Computed values

| Formula | Symmetry | Method | Result |
|---|---|---|---|
| rock-salt europium sulfide | - | r²SCAN+D3 | volume of the conventional unit cell (Z = 4) 198.6 Å³; volume per atom 24.83 Å³ |
| CdSn3Se4 | P4mm | DFT (LDA) | cell volume V 202.2 Å³; number of atoms in the cell 8; volume per atom 25.27 Å³ |
| Cd₄HgZnSe₃Te₃ | Cm | SevenNet-l3i5 (machine-learned potential) | unit cell volume 770.5 Å³; number of formula units Z 2 |
| chalcopyrite BeSiAs₂ | - | DFT (r2SCAN) | volume of the conventional unit cell (16 atoms) 304.4 Å³ |